Computed values

| formula | space group | case | method | remark | result |
|---|---|---|---|---|---|
| Ba5Mn3O12Cl | #176 | - | r2SCAN+U | - | avg. Bader charge (Ba) 1.64 e; avg. Bader charge (Mn) 1.95 e; avg. Bader charge (Cl) -0.82 e; avg. Bader charge (O) -1.10 e |
| YScW2N6 | #15 | T = 600 K | DFT-r2SCAN | - | median mean free path of heat carriers 35 nm; median vg (heat carriers) 2.8 km/s; thermal-conductivity-weighted median phonon lifetime 11 ps |
| YNi2Sb | #194 | - | DFT-r2SCAN | - | L* 69; colour parameter a* 1; colour coordinate b* 1; C*ab 1 |
| FePd9O10 | P2/m | - | r2SCAN+U | - | formation energy per atom -0.7 eV atom⁻¹ |
| LaNi2O4 | C2/c | - | r2SCAN+U | - | energy above hull (E_hull) 148 meV/atom; ρ 6.33 g/cm3 |
| B2 HfRu | - | (100) facet, top layer half a layer of Ru, then Hf | DFT-r2SCAN | - | mean in-plane tensile surface stress 2.4 N/m |
| WGeSi | #43 | - | DFT-r2SCAN | - | DOS near EF (about ±0.2 eV) 0.371 states/eV per atom; direction-averaged Drude plasma frequency 3.346 eV; bulk resistivity × MFP, directional mean 20.34 10⁻¹⁶ Ω m² |
| Hf3ZrO8 | #6 | N_O (site 2 of 8), site fraction 1/16 | DD-RSH-CAM | doubtful | calculated largest Eg near the Fermi energy 3.486 eV |
| Li3SmS3 | #148 | - | DFT-HSE06 | 4f levels left out | calculated band gap 3.8 eV |
| CsPO2F2 | #62 | - | r2SCAN shifted to the HSE06 gap | - | refractive index na at 589 nm 1.46; RI at 589 nm (along b) 1.51; refractive index for 589 nm light polarised parallel to the c-axis 1.47 |
| CrNi15Al4 | P4/mmm | - | DFT-r2SCAN | - | G 103 GPa; elastic modulus 264 GPa; Poisson's coefficient ν 0.28; ρ 7.90 g/cm3; bulk modulus B 202 GPa; universal elastic anisotropy index 1.1 |
| Cu6Zn3Sn3Se4S8 | #8 | (010) facet, top layer Cu4S4 (out of Cu6S6), then Zn3Sn3Se4S2, from the bulk band edges | DFT-HSE06 | - | surface ionization potential (IP) 5.8 eV |
| Ca2LaNi | #38 | - | DFT-r2SCAN | - | Ca 3d contribution to N(EF) in states per eV per Ca atom 0.58; La 5d contribution to N(EF) in states per eV per La atom 0.83; La 4f contribution to N(EF) in states per eV per La atom 0.093; Ni 3d contribution to N(EF) in states per eV per Ni atom 0.22 |
| ScPtIn | #189 | - | DFT-r2SCAN | - | ε2^inter(0.5 eV) 25; ε2^inter(0.75 eV) 24; ε2^inter(1 eV) 21; ε2^inter(1.25 eV) 24; ε2^inter(1.5 eV) 17; ε2^inter(2 eV) 25 |
| MgZn2F6 | #136 | mobile holes (h⁺) | r2SCAN + spin-orbit coupling | - | thermopower at 600 K for a doping level of 1e+18 cm⁻³ 838 μV/K; thermopower at 600 K for a doping level of 1e+19 cm⁻³ 640 μV/K; thermopower at 600 K for a doping level of 1e+20 cm⁻³ 442 μV/K; thermopower at 600 K for a doping level of 1e+21 cm⁻³ 244 μV/K |
| Sn4AsTeSe2 | P2/m | - | r2SCAN+rVV10 | - | reflectance at a wavelength of 450 nm 68 %; reflectance at a wavelength of 550 nm 71 %; reflectance at a wavelength of 633 nm 71 %; reflectance at a wavelength of 650 nm 71 % |
| MgFeCrO4 | Imma | - | DFT-r2SCAN | - | ρ 4.42 g/cm3; E_compound − E_competing phases 36 meV/atom; cohesive energy of the solid 5.35 eV atom⁻¹ |
| K2Cu2ThS4 | C2/m | - | r2SCAN + spin-orbit coupling | The undoped crystal's own electrons and holes change the coefficient by 10 μV/K or more up to 10¹⁸ per cm³ at 900 K, and the second set's often at heavier doping and lower temperature too. Those values hang on the gap, and on giving electrons and holes the same relaxation time. r2SCAN usually makes a gap too narrow. HSE06 gives these bands a gap of 1.95 eV | undoped Seebeck coefficient along the best-conducting direction at 600 K 207 μV/K; undoped Seebeck coefficient along the best-conducting direction at 900 K 122 μV/K; Seebeck coefficient α without doping (second most conductive axis, T = 600 K) -1175 μV/K; Seebeck coefficient α without doping (second most conductive axis, T = 900 K) -832 μV/K; Seebeck coefficient S of the undoped material at 600 K along the principal axis of lowest conductivity 781 μV/K; Seebeck coefficient S of the undoped material at 900 K along the principal axis of lowest conductivity 585 μV/K |
| U2ZrS5 | #62 | - | DFT-r2SCAN | - | calculated band gap 0.0 eV |
| SrLuCuS3 | Cmcm | Sr vacancy | r2SCAN with HSE06 band edges | further charges may be stable | unpaired electron count at charge -1 1; unpaired electron count at charge -2 0.00 |
| InBi on 6H-SiC (0001) | - | - | DFT-r2SCAN | - | interface energy per unit area 1.81 J/m2 |
| Ba3Nb2O7 | #139 | - | DFT-r2SCAN | - | avg. Bader charge (Ba) 1.54 e; avg. Bader charge (Nb) 2.46 e; avg. Bader charge (O) -1.36 e |
| RhPd12Pt3 | #123 | - | DFT-r2SCAN | - | spontaneous magnetization 0.33 T; spin polarisation at the Fermi level -38 % |
| Fe2IrGa | #216 | - | DFT-r2SCAN | - | G 49 GPa |